* Ca1 Ni2 Si1 in P6_3/mmc: phonons alone in PBEsol, at 300 K 300 K mean free path of conduction electrons 9.4 nm
* B1 Ca1 N1 in C2/m: phonons alone in PBEsol, at 300 K 300 K mean free path of conduction electrons 9.6 nm